First-principles data

Ba₆ZrS₈ (space group Fm3̄m, #225), holes in the valence band by HSE06 + spin-orbit coupling → max. power factor/τ (T = 300 K) 25 ×10¹⁰ W/(m K² s), max. power factor/τ (T = 600 K) 38 ×10¹⁰ W/(m K² s), max. power factor/τ (T = 900 K) 43 ×10¹⁰ W/(m K² s)
HfPtZn₂ (space group Fm3̄m, #225) by LDA → computed E_gap 0.00 eV
Sc₆MnRu₅ (space group Immm, #71) by r2SCAN → average QTAIM atomic volume of Sc 10.3 Å3, average QTAIM atomic volume of Mn 18.7 Å3, average QTAIM atomic volume of Ru 23.9 Å3
a-Sb–Se (35 at.% Sb and 65 at.% Se) by r2SCAN with HSE06's shift (remark: a learned potential made the glass) → refractive index at 1550 nm 3.274